First-principles data

Q: What does r2SCAN+rVV10 give for Cs2P3 (Fmmm) (remark: has imaginary modes)?
A: The minimum phonon frequency (negative if imaginary) is -30 cm-1 and the maximum phonon frequency is 524 cm-1.

Task: estimate the r²SCAN result for orthorhombic Sc₃IrO₇ (C222₁, #20) (remark: has imaginary modes).
Answer: minimum phonon frequency (negative if imaginary) -204 cm-1 and maximum phonon frequency 849 cm-1

Q: What does r²SCAN give for cubic La₃As₅O₁₂ (I-43m, #217) (remark: has imaginary modes)?
A: The minimum phonon frequency (negative if imaginary) is -131 cm-1 and the maximum phonon frequency is 771 cm-1.

Q: What does r2SCAN+U give for monoclinic CrP₃O₉ (chromium metaphosphate) (Cc, #9) (remark: has imaginary modes)?
A: The minimum phonon frequency (negative if imaginary) is -21 cm-1, the maximum phonon frequency is 1336 cm-1 and the frequency of the uppermost LO branch as q → 0 is 1336 cm-1.